Calculated properties

Calculations on SrCu$_{2}$Ga (Pmmn, no. 59) with r²SCAN yield a reflectance (450 nm) of 57 %, a reflectance (550 nm) of 67 %, a reflectance (633 nm) of 71 % and a reflectance (650 nm) of 72 %.
Calculations on Sc$_{2}$Ga$_{2}$AlN$_{5}$ (R3m, no. 160) with PBEsol yield a hole mass (harmonic mean over directions) of 0.664 m_e, a shear modulus (Hill average) of 127.9 GPa, a Young's modulus (Hill average) of 322.9 GPa, an elastic constant C11 of 452.3 GPa and an elastic constant C12 of 133.7 GPa.
With r2SCAN, at 300 K with vibrations, we obtain for LaRu$_{2}$P$_{2}$ (I4/mmm, no. 139) a volume at 300 K with vibrations by r2SCAN of 17.94 Å³ per atom.
With r²SCAN, we obtain for Pd$_{7}$In$_{5}$ (C2/m, no. 12) an energy of formation of -0.49 eV/atom.
With HSE06, we obtain for a germanium substitutional on boron in beta-sodium borohydride (P4$_{2}$/nmc, no. 137) a transition level above valence band (+1/-1) of 5.10 eV and a transition level below conduction band (+1/-1) of 2.52 eV.
Calculations on CrPt (P4/mmm, no. 123) with PBEsol yield a net moment of 0.00 μB/atom.
Calculations on a beryllium vacancy defect in beryllium sulfide (BeS) (R3m, no. 160) (Wyckoff position 3a (0, 0, 0.68)) with r2SCAN with HSE06 band edges (remark: further charges may be stable) yield a unpaired electrons (charge -1) of 1 and a unpaired electrons (charge -2) of 0.00.
With r²SCAN, we obtain for MgZn2Ga2 (I4/mmm) a unscreened plasma energy of free electrons of 7.42 eV, a least unscreened plasma energy over polarisations of 4.30 eV, a lowest plasmon of 13.13 eV, a plasmonic quality −ε1/ε2 at 633 nm of 0.22, a sunlight absorbed by an opaque piece of 27 % and a daylight through a 10 nm film of 7 %.